At the the study of a defect (r2SCAN+rVV10, along one configuration coordinate) level, Os on Se's site in Au2(SeO3)2(SeO4) in Cmc21 shows a width of the defect's emission band at half its height, at 300 K of 0.43 eV and a defect's Huang-Rhys factor of 6.1.

According to the study of a defect (r2SCAN+rVV10, along one configuration coordinate), the Zr_As defect in As₁₆S₁₇ in P1 has a width of the defect's emission band at half its height, at 300 K of 0.35 eV and a defect's Huang-Rhys factor of 26.8.

According to the study of a defect (r2SCAN, along one configuration coordinate), P on O's site in Y3ScO6 in Ia-3 has a width of the defect's emission band at half its height, at 300 K of 0.60 eV and a defect's Huang-Rhys factor of 15.7.